First-principles data

Within r2SCAN meta-GGA, LaAcH6 [R-3m] is found to have an average QTAIM charge of La of 1.89 e, an average QTAIM charge of Ac of 1.99 e and an average QTAIM charge of H of -0.65 e.
AgDySe₂ [P2₁2₁2₁, no. 19] was studied in r2SCAN meta-GGA, where its average QTAIM charge of Ag equals 0.33 e, its average QTAIM charge of Dy equals 1.89 e and its average QTAIM charge of Se equals -1.11 e.